hexagonal Y10RuZn3 in P6_3/mmc by r2SCAN -> magnitude of e²qQ/h at the Zn site 9.28 MHz, Zn NQR frequency ν_NQR (highest line) 2.60 MHz
tetragonal NbPd9Cu2 in P4/mmm by r2SCAN -> magnitude of e²qQ/h at the Cu site 1.06 MHz, Cu NQR frequency ν_NQR (highest line) 0.530 MHz
monoclinic Ca2AlRuO6 in C2/m by r2SCAN -> magnitude of e²qQ/h at the Al site 0.490 MHz, Al NQR frequency ν_NQR (highest line) 0.145 MHz, electric field gradient V_zz at Ru 0.62 ×10²¹ V/m², EFG asymmetry parameter η at the Ru site 0.92, magnitude of e²qQ/h at the Ru site 6.91 MHz, Ru NQR frequency ν_NQR (highest line) 1.85 MHz
triclinic CsKMo3O10 in P-1 by r2SCAN -> magnitude of e²qQ/h at the K site 2.94 MHz, K NQR frequency ν_NQR (highest line) 1.52 MHz
BaLaPt8B2 in P6/mmm by r2SCAN -> magnitude of e²qQ/h at the La site 90.9 MHz, La NQR frequency ν_NQR (highest line) 19.5 MHz, EFG asymmetry parameter η at the B site 0.00
orthorhombic Au3InSb in Cmcm by r2SCAN -> magnitude of e²qQ/h at the Sb site 165 MHz, Sb NQR frequency ν_NQR (highest line) 44.9 MHz
tetragonal Mg2HgZnSe4 in I-42m by r²SCAN+rVV10 -> magnitude of e²qQ/h at the Zn site 1.86 MHz, Zn NQR frequency ν_NQR (highest line) 0.557 MHz, electric field gradient V_zz at Se 12.0 ×10²¹ V/m², EFG asymmetry parameter η at the Se site 0.78
triclinic C10H14B2Cl4MnN2O4 in P-1 by r²SCAN+rVV10 -> magnitude of e²qQ/h at the Mn site 14.9 MHz, Mn NQR frequency ν_NQR (highest line) 4.30 MHz, electric field gradient V_zz at B 2.99 ×10²¹ V/m², EFG asymmetry parameter η at the B site 0.28, magnitude of e²qQ/h at the B site 2.94 MHz, B NQR frequency ν_NQR (highest line) 1.49 MHz
orthorhombic BaSrLaBiO6 in P222 by r2SCAN -> magnitude of e²qQ/h at the Bi site 10.4 MHz, Bi NQR frequency ν_NQR (highest line) 1.68 MHz
monoclinic NaV(SO4)2 in C2/m by r²SCAN+U -> magnitude of e²qQ/h at the V site 9.31 MHz, V NQR frequency ν_NQR (highest line) 1.82 MHz, electric field gradient V_zz at S -3.08 ×10²¹ V/m², EFG asymmetry parameter η at the S site 0.06, magnitude of e²qQ/h at the S site 5.17 MHz, S NQR frequency ν_NQR (highest line) 2.59 MHz
SrLaCuSbO6 in Pc by r²SCAN+U -> magnitude of e²qQ/h at the La site 45.5 MHz, La NQR frequency ν_NQR (highest line) 9.68 MHz, electric field gradient V_zz at Cu -19.5 ×10²¹ V/m², EFG asymmetry parameter η at the Cu site 0.06, magnitude of e²qQ/h at the Cu site 104 MHz, Cu NQR frequency ν_NQR (highest line) 51.9 MHz
Ba3ZnSb2O9 in P-3m1 by r2SCAN -> magnitude of e²qQ/h at the Sb site 67.7 MHz, Sb NQR frequency ν_NQR (highest line) 20.3 MHz
orthorhombic SrRu2Ga5 in Immm by r2SCAN -> magnitude of e²qQ/h at the Ru site 57.4 MHz, Ru NQR frequency ν_NQR (highest line) 15.6 MHz
Hf3CuAu2Zn3 in P-62m by r2SCAN -> magnitude of e²qQ/h at the Cu site 14.6 MHz, Cu NQR frequency ν_NQR (highest line) 7.30 MHz, electric field gradient V_zz at Zn -2.14 ×10²¹ V/m², EFG asymmetry parameter η at the Zn site 0.24, magnitude of e²qQ/h at the Zn site 6.32 MHz, Zn NQR frequency ν_NQR (highest line) 1.88 MHz
tetragonal Ba4PtAs in I4/mcm by r2SCAN -> magnitude of e²qQ/h at the As site 3.94 MHz, As NQR frequency ν_NQR (highest line) 1.97 MHz
triclinic CuC2O2N2H10Cl2 in P-1 by r²SCAN+rVV10 -> magnitude of e²qQ/h at the O site 14.9 MHz, O NQR frequency ν_NQR (highest line) 3.99 MHz, electric field gradient V_zz at Cl 10.8 ×10²¹ V/m², EFG asymmetry parameter η at the Cl site 0.48, magnitude of e²qQ/h at the Cl site 21.3 MHz, Cl NQR frequency ν_NQR (highest line) 11.0 MHz
rhombohedral Ba3AgNbS6 in R-3c by r²SCAN+rVV10 -> magnitude of e²qQ/h at the S site 3.11 MHz, S NQR frequency ν_NQR (highest line) 1.57 MHz
tetragonal Ba2Ca2P2S in I4/mmm by r²SCAN+rVV10 -> magnitude of e²qQ/h at the S site 3.69 MHz, S NQR frequency ν_NQR (highest line) 1.84 MHz
monoclinic Sr2Cu(SeO3)2Cl2 in P2_1/c by r²SCAN+U -> magnitude of e²qQ/h at the Cl site 8.71 MHz, Cl NQR frequency ν_NQR (highest line) 4.78 MHz
tetragonal Zr2Ni9Zn in P4/mmm by r2SCAN -> magnitude of e²qQ/h at the Zn site 0.891 MHz, Zn NQR frequency ν_NQR (highest line) 0.267 MHz
Sr4MnAs4 in P42/nmc by r²SCAN+rVV10 -> magnitude of e²qQ/h at the Mn site 11.7 MHz, Mn NQR frequency ν_NQR (highest line) 3.52 MHz, electric field gradient V_zz at As 3.88 ×10²¹ V/m², EFG asymmetry parameter η at the As site 0.31, magnitude of e²qQ/h at the As site 29.2 MHz, As NQR frequency ν_NQR (highest line) 14.8 MHz
monoclinic BaMn2TiSi2O10 in P2_1/m by r²SCAN+U -> magnitude of e²qQ/h at the Ti site 27.0 MHz, Ti NQR frequency ν_NQR (highest line) 5.76 MHz, electric field gradient V_zz at Si 1.99 ×10²¹ V/m², EFG asymmetry parameter η at the Si site 0.70
NiCu4Zn4 in I4/mmm by r2SCAN -> magnitude of e²qQ/h at the Cu site 10.6 MHz, Cu NQR frequency ν_NQR (highest line) 5.53 MHz, electric field gradient V_zz at Zn -0.78 ×10²¹ V/m², EFG asymmetry parameter η at the Zn site 0.19, magnitude of e²qQ/h at the Zn site 2.31 MHz, Zn NQR frequency ν_NQR (highest line) 0.688 MHz
rhombohedral VMnCo4Si2 in R-3m by r2SCAN -> magnitude of e²qQ/h at the Mn site 5.22 MHz, Mn NQR frequency ν_NQR (highest line) 1.57 MHz, electric field gradient V_zz at Si 0.13 ×10²¹ V/m², EFG asymmetry parameter η at the Si site 0.00